First-principles data

Ba2TiO3(TeO3) in R3, #146 by r²SCAN → heat capacity Cv at 50 K 59 J/(mol K), heat capacity Cv at 100 K 118 J/(mol K), heat capacity Cv at 200 K 180 J/(mol K), heat capacity Cv at 298 K 209 J/(mol K), heat capacity Cv at 600 K 237 J/(mol K), heat capacity Cv at 1000 K 245 J/(mol K)
BaVS3 in Cc, #9 by r²SCAN → heat capacity Cv at 50 K 37.0 J/(mol K), heat capacity Cv at 100 K 70.5 J/(mol K), heat capacity Cv at 200 K 102.0 J/(mol K), heat capacity Cv at 298 K 113.0 J/(mol K), heat capacity Cv at 600 K 121.5 J/(mol K), heat capacity Cv at 1000 K 123.5 J/(mol K)
BaMgAsF in P4/nmm, #129 by r²SCAN → heat capacity Cv at 50 K 28.0 J/(mol K), heat capacity Cv at 100 K 60.8 J/(mol K), heat capacity Cv at 200 K 86.0 J/(mol K), heat capacity Cv at 298 K 93.2 J/(mol K), heat capacity Cv at 600 K 98.0 J/(mol K), heat capacity Cv at 1000 K 99.2 J/(mol K)
C8H12FeK2N12 in R-3, #148 by r2SCAN+rVV10 → heat capacity Cv at 50 K 130 J/(mol K), heat capacity Cv at 100 K 231 J/(mol K), heat capacity Cv at 200 K 368 J/(mol K), heat capacity Cv at 298 K 458 J/(mol K), heat capacity Cv at 600 K 609 J/(mol K), heat capacity Cv at 1000 K 707 J/(mol K)
SrGa2Se4 in Cccm, #66 by r2SCAN+rVV10 → heat capacity Cv at 50 K 65.1 J/(mol K), heat capacity Cv at 100 K 120.4 J/(mol K), heat capacity Cv at 200 K 156.1 J/(mol K), heat capacity Cv at 298 K 165.9 J/(mol K), heat capacity Cv at 600 K 172.2 J/(mol K), heat capacity Cv at 1000 K 173.6 J/(mol K)
Sr3AlO4F in I4/mcm, #140 by r²SCAN → heat capacity Cv at 50 K 39.6 J/(mol K), heat capacity Cv at 100 K 96.3 J/(mol K), heat capacity Cv at 200 K 155.7 J/(mol K), heat capacity Cv at 298 K 183.6 J/(mol K), heat capacity Cv at 600 K 211.5 J/(mol K), heat capacity Cv at 1000 K 219.6 J/(mol K)
ordered CdTe0.25Se0.75 in R3m, #160 by r2SCAN+rVV10 → heat capacity Cv at 50 K 23.2 J/(mol K), heat capacity Cv at 100 K 38.4 J/(mol K), heat capacity Cv at 200 K 46.4 J/(mol K), heat capacity Cv at 298 K 48.2 J/(mol K), heat capacity Cv at 600 K 49.4 J/(mol K), heat capacity Cv at 1000 K 49.8 J/(mol K)
ordered In0.5Ga0.5N in I-42d, #122 by r²SCAN → heat capacity Cv at 50 K 6.2 J/(mol K), heat capacity Cv at 100 K 15.8 J/(mol K), heat capacity Cv at 200 K 28.8 J/(mol K), heat capacity Cv at 298 K 37.0 J/(mol K), heat capacity Cv at 600 K 45.8 J/(mol K), heat capacity Cv at 1000 K 48.4 J/(mol K)
MgCo2S4 in Fd-3m, #227 by r²SCAN → heat capacity Cv at 50 K 15.4 J/(mol K), heat capacity Cv at 100 K 60.2 J/(mol K), heat capacity Cv at 200 K 124.6 J/(mol K), heat capacity Cv at 298 K 149.1 J/(mol K), heat capacity Cv at 600 K 167.3 J/(mol K), heat capacity Cv at 1000 K 172.2 J/(mol K)
ordered FeSe0.5S0.5 in P4mm, #99 by r2SCAN+rVV10 → heat capacity Cv at 50 K 11.8 J/(mol K), heat capacity Cv at 100 K 26.8 J/(mol K), heat capacity Cv at 200 K 41.0 J/(mol K), heat capacity Cv at 298 K 45.6 J/(mol K), heat capacity Cv at 600 K 48.8 J/(mol K), heat capacity Cv at 1000 K 49.4 J/(mol K)
Sc4GeSe3 in I4/mmm, #139 by r²SCAN → heat capacity Cv at 50 K 47.2 J/(mol K), heat capacity Cv at 100 K 122.4 J/(mol K), heat capacity Cv at 200 K 174.4 J/(mol K), heat capacity Cv at 298 K 187.2 J/(mol K), heat capacity Cv at 600 K 196.8 J/(mol K), heat capacity Cv at 1000 K 198.4 J/(mol K)
IrAsS4 in C2/m, #12 by r2SCAN+rVV10 → heat capacity Cv at 50 K 19.8 J/(mol K), heat capacity Cv at 100 K 60.6 J/(mol K), heat capacity Cv at 200 K 112.8 J/(mol K), heat capacity Cv at 298 K 130.8 J/(mol K), heat capacity Cv at 600 K 144.6 J/(mol K), heat capacity Cv at 1000 K 147.6 J/(mol K)
2H-AuAlO2 in P6_3/mmc, #194 by r²SCAN → heat capacity Cv at 50 K 13.2 J/(mol K), heat capacity Cv at 100 K 28.4 J/(mol K), heat capacity Cv at 200 K 56.0 J/(mol K), heat capacity Cv at 298 K 73.6 J/(mol K), heat capacity Cv at 600 K 91.6 J/(mol K), heat capacity Cv at 1000 K 96.8 J/(mol K)
α-RuP4 in P2_1/c, #14 by r²SCAN → heat capacity Cv at 50 K 8.0 J/(mol K), heat capacity Cv at 100 K 36.0 J/(mol K), heat capacity Cv at 200 K 80.0 J/(mol K), heat capacity Cv at 298 K 100.0 J/(mol K), heat capacity Cv at 600 K 117.5 J/(mol K), heat capacity Cv at 1000 K 122.0 J/(mol K)
Li3As in P6_3/mmc, #194 by r²SCAN → heat capacity Cv at 50 K 14.8 J/(mol K), heat capacity Cv at 100 K 40.0 J/(mol K), heat capacity Cv at 200 K 72.0 J/(mol K), heat capacity Cv at 298 K 85.2 J/(mol K), heat capacity Cv at 600 K 95.6 J/(mol K), heat capacity Cv at 1000 K 98.4 J/(mol K)
Ca3GaN3 in Cmcm, #63 by r²SCAN → heat capacity Cv at 50 K 19.6 J/(mol K), heat capacity Cv at 100 K 65.1 J/(mol K), heat capacity Cv at 200 K 119.7 J/(mol K), heat capacity Cv at 298 K 143.5 J/(mol K), heat capacity Cv at 600 K 165.2 J/(mol K), heat capacity Cv at 1000 K 171.5 J/(mol K)
SrAg2SiSe3S in P1, #1 by r2SCAN+rVV10 → heat capacity Cv at 50 K 87.2 J/(mol K), heat capacity Cv at 100 K 136.8 J/(mol K), heat capacity Cv at 200 K 173.6 J/(mol K), heat capacity Cv at 298 K 185.6 J/(mol K), heat capacity Cv at 600 K 196.0 J/(mol K), heat capacity Cv at 1000 K 198.4 J/(mol K)
ordered Ba0.25Sr0.75F2 in Pm-3m, #221 by r²SCAN → heat capacity Cv at 50 K 13.8 J/(mol K), heat capacity Cv at 100 K 39.0 J/(mol K), heat capacity Cv at 200 K 61.5 J/(mol K), heat capacity Cv at 298 K 68.4 J/(mol K), heat capacity Cv at 600 K 73.2 J/(mol K), heat capacity Cv at 1000 K 74.1 J/(mol K)
Sr2BN2F in Pnma, #62 by r²SCAN → heat capacity Cv at 50 K 25.2 J/(mol K), heat capacity Cv at 100 K 63.6 J/(mol K), heat capacity Cv at 200 K 101.4 J/(mol K), heat capacity Cv at 298 K 116.4 J/(mol K), heat capacity Cv at 600 K 135.0 J/(mol K), heat capacity Cv at 1000 K 142.8 J/(mol K)
lautite (CuAsS) by r²SCAN → heat capacity Cv at 50 K 20.7 J/(mol K), heat capacity Cv at 100 K 42.9 J/(mol K), heat capacity Cv at 200 K 62.7 J/(mol K), heat capacity Cv at 298 K 68.7 J/(mol K), heat capacity Cv at 600 K 73.2 J/(mol K), heat capacity Cv at 1000 K 74.1 J/(mol K)
Sr2SnO4 in P42/ncm by r²SCAN → heat capacity Cv at 50 K 30.1 J/(mol K), heat capacity Cv at 100 K 75.6 J/(mol K), heat capacity Cv at 200 K 123.2 J/(mol K), heat capacity Cv at 298 K 144.9 J/(mol K), heat capacity Cv at 600 K 165.9 J/(mol K), heat capacity Cv at 1000 K 171.5 J/(mol K)
Ba3PtSe2 in Immm, #71 by r2SCAN+rVV10 → heat capacity Cv at 50 K 90.0 J/(mol K), heat capacity Cv at 100 K 129.6 J/(mol K), heat capacity Cv at 200 K 144.0 J/(mol K), heat capacity Cv at 298 K 147.0 J/(mol K), heat capacity Cv at 600 K 148.8 J/(mol K), heat capacity Cv at 1000 K 149.4 J/(mol K)
C8H10K2N2Zn in C2/c, #15 by r2SCAN+rVV10 → heat capacity Cv at 50 K 92 J/(mol K), heat capacity Cv at 100 K 186 J/(mol K), heat capacity Cv at 200 K 288 J/(mol K), heat capacity Cv at 298 K 338 J/(mol K), heat capacity Cv at 600 K 412 J/(mol K), heat capacity Cv at 1000 K 465 J/(mol K)
MgNb2O6 in P21/c by r²SCAN → heat capacity Cv at 50 K 17.1 J/(mol K), heat capacity Cv at 100 K 56.7 J/(mol K), heat capacity Cv at 200 K 126.9 J/(mol K), heat capacity Cv at 298 K 164.7 J/(mol K), heat capacity Cv at 600 K 205.2 J/(mol K), heat capacity Cv at 1000 K 216.9 J/(mol K)
Lu15ScO24 in C2, #5 by r²SCAN → heat capacity Cv at 50 K 144 J/(mol K), heat capacity Cv at 100 K 352 J/(mol K), heat capacity Cv at 200 K 652 J/(mol K), heat capacity Cv at 298 K 800 J/(mol K), heat capacity Cv at 600 K 940 J/(mol K), heat capacity Cv at 1000 K 976 J/(mol K)
half-Heusler ErAuSn by r²SCAN → heat capacity Cv at 50 K 35.4 J/(mol K), heat capacity Cv at 100 K 60.0 J/(mol K), heat capacity Cv at 200 K 70.5 J/(mol K), heat capacity Cv at 298 K 72.9 J/(mol K), heat capacity Cv at 600 K 74.4 J/(mol K), heat capacity Cv at 1000 K 74.7 J/(mol K)
antifluorite Li2Se by r²SCAN → heat capacity Cv at 50 K 12.0 J/(mol K), heat capacity Cv at 100 K 31.5 J/(mol K), heat capacity Cv at 200 K 56.1 J/(mol K), heat capacity Cv at 298 K 65.1 J/(mol K), heat capacity Cv at 600 K 72.3 J/(mol K), heat capacity Cv at 1000 K 73.8 J/(mol K) [experimental value: heat capacity 71.47 J/(mol K) (298.15 K)]
MgCr2Te4 in Fd-3m, #227 by r2SCAN+rVV10 → heat capacity Cv at 50 K 60.2 J/(mol K), heat capacity Cv at 100 K 116.2 J/(mol K), heat capacity Cv at 200 K 154.7 J/(mol K), heat capacity Cv at 298 K 165.2 J/(mol K), heat capacity Cv at 600 K 172.2 J/(mol K), heat capacity Cv at 1000 K 173.6 J/(mol K)
RbEu2Br5 in I4/mcm, #140 by r2SCAN+rVV10 → heat capacity Cv at 50 K 119.2 J/(mol K), heat capacity Cv at 100 K 172.0 J/(mol K), heat capacity Cv at 200 K 192.0 J/(mol K), heat capacity Cv at 298 K 196.0 J/(mol K), heat capacity Cv at 600 K 198.4 J/(mol K), heat capacity Cv at 1000 K 199.2 J/(mol K)
Y2W2O7 in C2/m, #12 by r2SCAN+U → heat capacity Cv at 50 K 35 J/(mol K), heat capacity Cv at 100 K 92 J/(mol K), heat capacity Cv at 200 K 173 J/(mol K), heat capacity Cv at 298 K 214 J/(mol K), heat capacity Cv at 600 K 256 J/(mol K), heat capacity Cv at 1000 K 267 J/(mol K)
Ba2RuO2Se2 in C2/m, #12 by r²SCAN → heat capacity Cv at 50 K 54.6 J/(mol K), heat capacity Cv at 100 K 105.0 J/(mol K), heat capacity Cv at 200 K 143.5 J/(mol K), heat capacity Cv at 298 K 157.5 J/(mol K), heat capacity Cv at 600 K 169.4 J/(mol K), heat capacity Cv at 1000 K 172.9 J/(mol K)
RuP3 in P-1, #2 by r²SCAN → heat capacity Cv at 50 K 5.6 J/(mol K), heat capacity Cv at 100 K 28.0 J/(mol K), heat capacity Cv at 200 K 64.4 J/(mol K), heat capacity Cv at 298 K 80.4 J/(mol K), heat capacity Cv at 600 K 94.4 J/(mol K), heat capacity Cv at 1000 K 97.6 J/(mol K)